DFT results

compound & space group & theory & result \\
\hline
tetragonal Hf₂Ni₂Ir₄B & I4/mmm, No. 139 & DFT-r2SCAN & magnitude of m_s(Ni) with SOC 0.31 Bohr magnetons \\
rhombohedral Hf₂Mn₃Ge & R3̄m, No. 166 & DFT-r2SCAN & magnitude of m_s(Hf) with SOC 0.32 Bohr magnetons; net μ_spin (SOC) 1.68 μB per formula unit \\
NaInNpCl6 & P-31c & r2SCAN+U & magnitude of m_s(Np) with SOC 2.74 Bohr magnetons; net μ_spin (SOC) 2.87 μB per formula unit \\
tetragonal CoNi₃Pt₁₂ & P4/mmm, No. 123 & DFT-r2SCAN & magnitude of m_s(Co) with SOC 2.29 Bohr magnetons; magnitude of m_s(Ni) with SOC 0.99 Bohr magnetons; magnitude of m_s(Pt) with SOC 0.23 Bohr magnetons; net μ_spin (SOC) 7.64 μB per formula unit \\
rhombohedral Pb₄CmF₁₁ & R3m, No. 160 & DFT-r2SCAN & Cm-site μ_spin magnitude (incl. SO coupling) 6.33 Bohr magnetons; net μ_spin (SOC) 6.84 μB per formula unit \\
monoclinic Na₂Sc₂PaSe₆ & C2/m, No. 12 & r2SCAN+rVV10 & magnitude of m_s(Pa) with SOC 0.85 Bohr magnetons; net μ_spin (SOC) 0.93 μB per formula unit \\
Ag3UBr2F6 & C2/m & r2SCAN+U & magnitude of m_s(U) with SOC 0.82 Bohr magnetons; net μ_spin (SOC) 0.94 μB per formula unit \\
orthorhombic SrCm₂O₄ & Cmcm, No. 63 & DFT-r2SCAN & Cm-site μ_spin magnitude (incl. SO coupling) 6.10 Bohr magnetons \\
triclinic Fe₂Sn₁₃ & P1̄, No. 2 & DFT-r2SCAN & magnitude of m_s(Fe) with SOC 1.88 Bohr magnetons \\
monoclinic VFe₂Pt₈ & C2/m, No. 12 & DFT-r2SCAN & magnitude of m_s(V) with SOC 1.56 Bohr magnetons; magnitude of m_s(Fe) with SOC 3.40 Bohr magnetons; net μ_spin (SOC) 6.54 μB per formula unit \\
tetragonal Tl₂CuNiCl₆ & I4/mmm, No. 139 & r2SCAN+U & magnitude of m_s(Cu) with SOC 0.50 Bohr magnetons; magnitude of m_s(Ni) with SOC 1.61 Bohr magnetons; net μ_spin (SOC) 1.00 μB per formula unit \\
trigonal KBaUBr₆ & P3̄1c, No. 163 & r2SCAN+U & magnitude of m_s(U) with SOC 2.68 Bohr magnetons; net μ_spin (SOC) 2.90 μB per formula unit \\
trigonal ZnMnTeO₆ & P3̄1c, No. 163 & r2SCAN+U & magnitude of m_s(Mn) with SOC 2.59 Bohr magnetons \\
double perovskite Gd₂MgIrO₆ & - & DFT-r2SCAN & magnitude of m_s(Gd) with SOC 6.82 Bohr magnetons; net μ_spin (SOC) 13.13 μB per formula unit \\
rhombohedral CsPbCo₂Br₈ & R3̄, No. 148 & r2SCAN+U+rVV10 & magnitude of m_s(Co) with SOC 2.54 Bohr magnetons; net μ_spin (SOC) 5.30 μB per formula unit \\
Tl2MnPaS4 & P2/m & DFT-r2SCAN & magnitude of m_s(Mn) with SOC 4.34 Bohr magnetons; magnitude of m_s(Pa) with SOC 0.45 Bohr magnetons \\
ThCr2Si2-type TlCo2Se2 & I4/mmm & DFT-r2SCAN & magnitude of m_s(Co) with SOC 2.01 Bohr magnetons \\
monoclinic Sr₃Th₂PuN₆ & C2/m, No. 12 & DFT-r2SCAN & magnitude of m_s(Pu) with SOC 3.52 Bohr magnetons; net μ_spin (SOC) 3.83 μB per formula unit \\
rhombohedral Sc₂Hf₂Co₃ & R3̄m, No. 166 & DFT-r2SCAN & magnitude of m_s(Sc) with SOC 0.22 Bohr magnetons \\
Cs2VI2Br4 & I4/mmm & r2SCAN+U+rVV10 & magnitude of m_s(V) with SOC 1.15 Bohr magnetons; net μ_spin (SOC) 1.02 μB per formula unit \\
HgCrTeO6 & C2/c & DFT-r2SCAN & magnitude of m_s(Cr) with SOC 1.65 Bohr magnetons \\
orthorhombic GdTeBr & Pmmn, No. 59 & r2SCAN+rVV10 & magnitude of m_s(Gd) with SOC 6.96 Bohr magnetons \\
tetragonal Zr₂CrPt₉ & P4/mmm, No. 123 & DFT-r2SCAN & magnitude of m_s(Cr) with SOC 3.35 Bohr magnetons; net μ_spin (SOC) 3.32 μB per formula unit \\
PbPuRuO6 & P-31c & DFT-r2SCAN & magnitude of m_s(Pu) with SOC 2.55 Bohr magnetons; magnitude of m_s(Ru) with SOC 1.44 Bohr magnetons; magnitude of m_s(O) with SOC 0.15 Bohr magnetons \\